Simulation summary

Task: estimate the PET-MAD-S 1.6 (machine-learned potential) result for CdHg2TeSSe in P2_1.
Answer: frequency of the lowest Γ-point optical mode (negative values denote imaginary frequencies) 19.24 cm⁻¹

Task: estimate the HSE06 hybrid DFT result for Cs2CeCu3F12 in R-3m, No. 166.
Answer: max abs(m) in Cu atomic spheres 0.83 Bohr magnetons

Task: estimate the HSE06 hybrid DFT result for Hf3Fe8Si in R3m.
Answer: computed energy gap 0.0 eV

Task: estimate the r2SCAN meta-GGA result for Sr2CaH6 in P-62m.
Answer: bulk modulus B 44 GPa

Q: What does r2SCAN with HSE06 band edges give for the point defect Li$_{\mathrm{Ca}}$ in tricalcium tungstate (Ca$_{3}$WO$_{6}$) in No. 148?
A: The ZPL energy for electron capture by the 0 charge state is 3.28 eV, the relaxation energy for electron capture in charge state 0 is 1.44 eV, the mean energy of the phonons coupled to electron capture by a center of charge 0 is 55 meV, the lower bound on the HR factor for electron capture at charge 0 is 26.0, the classical NMP barrier (e⁻ capture, initial charge state 0) is 0.59 eV and the luminescence peak if a centre of charge 0 captures an electron radiatively is 1.85 eV.

Q: What does r2SCAN meta-GGA give for Pd$_{3}$CuGe$_{2}$ in No. 72?
A: The absolute value of eQV_zz/h at the germanium nucleus is 26.6 MHz and the frequency of the uppermost Ge NQR line is 4.21 MHz.

Q: What does r2SCAN meta-GGA give for Sr4IrO6 in R-3c?
A: The VB effective density of states at 300 K is 9.9e+19 cm^-3, the E(VB) − E(VB−1) in the spin channel of the valence-band maximum is 0.00 eV and the energy offset to the valence-band maximum of the other spin channel is 0.22 eV.

Task: estimate the r2SCAN meta-GGA result for strontium orthogermanate (Sr$_{2}$GeO$_{4}$) in No. 139.
Answer: first-neighbor distance r(Ge–O) 1.90 Å and first-neighbor distance r(Sr–O) 2.49 Å

Task: estimate the HSE06 hybrid DFT result for a neutral B vacancy (site 2 of 2) in Ca4LuB3O10 in Cm (36-atom cell).
Answer: average nearest-neighbor outward relaxation at the defect site -0.164 Å and max. displacement of host atoms 0.622 Å

Task: estimate the HSE06 hybrid DFT result for Cs$_{4}$AuBr$_{3}$ in No. 65.
Answer: computed energy gap 4.0 eV

Task: estimate the r2SCAN + SOC result for LuBi$_{2}$O$_{4}$Cl in No. 123.
Answer: undoped electrical conductivity over relaxation time at 900 K 0.00028 ×10¹⁸ per Ω m s

Task: estimate the DFT (PBEsol) result for RuCu$_{2}$Al$_{2}$ in No. 156 (remark: without LO-TO splitting).
Answer: highest phonon wavenumber at q = 0 (without LO–TO splitting) 390 cm⁻¹

Task: estimate the RPBE result for the (110) face of trititanium pentaoxide (Ti$_{3}$O$_{5}$) in No. 12.
Answer: E$_{ad}$ of H using RPBE 0.468 eV

Task: estimate the r2SCAN with HSE06 band edges result for the point defect H$_{\mathrm{i}}$ in CsMgH$_{3}$ in No. 166 (Δμ from equilibrium with the host's decomposition products).
Answer: defect formation energy ΔH$_{D}$,q (q = +1, E$_{F}$ = E$_{V}$) -1.03 eV, defect formation energy ΔH$_{D}$,q (q = 0, E$_{F}$ = E$_{V}$) 1.59 eV and defect formation energy ΔH$_{D}$,q (q = -1, E$_{F}$ = E$_{V}$) 4.49 eV

Task: estimate the SevenNet-0 (machine-learned potential) result for La4N3 in I4/mmm.
Answer: bulk modulus B 89 GPa

Q: What does PBEsol+U give for Li4ZnN2 in R-3m?
A: The atomic volume is 10 Å³/atom.